Simulation summary

compound; space group; method; result
ZnPt2PdSc2; Ibam, orthorhombic; DFT (r2SCAN); "partial DOS of Sc 3d states at E_F per eV and Sc atom 0.57; partial DOS of Pd 4d states at E_F per eV and Pd atom 0.19; partial DOS of Pt 5d states at E_F per eV and Pt atom 0.13; partial DOS of Zn 3d states at E_F per eV and Zn atom 0.007"
Y3Si2; Immm, orthorhombic; DFT (r2SCAN); "partial DOS of Y 4d states at E_F per eV and Y atom 0.81; partial DOS of Si 3p states at E_F per eV and Si atom 0.13"
CaAgCs2F6; P4/mmm, tetragonal; DFT (r2SCAN); "partial DOS of Ag 4d states at E_F per eV and Ag atom 0.63; partial DOS of Ca 3d states at E_F per eV and Ca atom 0.004; partial DOS of F 2p states at E_F per eV and F atom 0.074"
Co9Ti2Sc; R-3m, rhombohedral; DFT (r2SCAN); "partial DOS of Sc 3d states at E_F per eV and Sc atom 0.53; partial DOS of Ti 3d states at E_F per eV and Ti atom 0.93; partial DOS of Co 3d states at E_F per eV and Co atom 0.89"
In3Pt4Sr2Ge; P-4m2, tetragonal; DFT (r2SCAN); "partial DOS of Sr 4d states at E_F per eV and Sr atom 0.35; partial DOS of Pt 5d states at E_F per eV and Pt atom 0.26; partial DOS of In 5s states at E_F per eV and In atom 0.089; partial DOS of In 5p states at E_F per eV and In atom 0.39; partial DOS of Ge 4s states at E_F per eV and Ge atom 0.033; partial DOS of Ge 4p states at E_F per eV and Ge atom 0.55"
Co3Zr2Sc2; I213, cubic; DFT (r2SCAN); "partial DOS of Sc 3d states at E_F per eV and Sc atom 0.53; partial DOS of Zr 4d states at E_F per eV and Zr atom 0.84; partial DOS of Co 3d states at E_F per eV and Co atom 0.46"
Zr10C9; C2/c, monoclinic; DFT (r2SCAN); "partial DOS of Zr 4d states at E_F per eV and Zr atom 0.31; partial DOS of C 2p states at E_F per eV and C atom 0.11"
UCuCsTe4; P21/m, monoclinic; r²SCAN+rVV10; "partial DOS of Cu 3d states at E_F per eV and Cu atom 0.095; partial DOS of U 6d states at E_F per eV and U atom 0.039; partial DOS of U 5f states at E_F per eV and U atom 0.33; partial DOS of Te 5s states at E_F per eV and Te atom 0.008; partial DOS of Te 5p states at E_F per eV and Te atom 0.14"
Be3Nb; R-3m, rhombohedral; DFT (r2SCAN); partial DOS of Nb 4d states at E_F per eV and Nb atom 0.70
Y4La5Ca; P4/mmm, tetragonal; DFT (r2SCAN); "partial DOS of Ca 3d states at E_F per eV and Ca atom 0.50; partial DOS of La 5d states at E_F per eV and La atom 0.91; partial DOS of La 4f states at E_F per eV and La atom 0.090; partial DOS of Y 4d states at E_F per eV and Y atom 0.73"
Sn4ZnNi3Y2; P-4m2, tetragonal; DFT (r2SCAN); "partial DOS of Y 4d states at E_F per eV and Y atom 0.50; partial DOS of Ni 3d states at E_F per eV and Ni atom 0.38; partial DOS of Zn 3d states at E_F per eV and Zn atom 0.010; partial DOS of Sn 5s states at E_F per eV and Sn atom 0.025; partial DOS of Sn 5p states at E_F per eV and Sn atom 0.25"
Ga2Pt3Mg2; R-3m, rhombohedral; DFT (r2SCAN); "partial DOS of Pt 5d states at E_F per eV and Pt atom 0.14; partial DOS of Ga 4s states at E_F per eV and Ga atom 0.039; partial DOS of Ga 4p states at E_F per eV and Ga atom 0.27"
VNi4Ru; Cmcm; DFT (r2SCAN); "partial DOS of V 3d states at E_F per eV and V atom 0.45; partial DOS of Ni 3d states at E_F per eV and Ni atom 0.54; partial DOS of Ru 4d states at E_F per eV and Ru atom 0.53"
Ni3Hf; P63/mmc, hexagonal; DFT (r2SCAN); "partial DOS of Hf 5d states at E_F per eV and Hf atom 0.11; partial DOS of Ni 3d states at E_F per eV and Ni atom 0.24"
Rh2AuS4; Fd-3m, cubic; DFT (r2SCAN); "partial DOS of Au 5d states at E_F per eV and Au atom 0.69; partial DOS of Rh 4d states at E_F per eV and Rh atom 0.69; partial DOS of S 3p states at E_F per eV and S atom 0.77"
SnCdEu; P63mc, hexagonal; DFT (r2SCAN); "partial DOS of Eu 5d states at E_F per eV and Eu atom 0.14; partial DOS of Eu 4f states at E_F per eV and Eu atom 0.16; partial DOS of Cd 4d states at E_F per eV and Cd atom 0.004; partial DOS of Sn 5s states at E_F per eV and Sn atom 0.003; partial DOS of Sn 5p states at E_F per eV and Sn atom 0.085"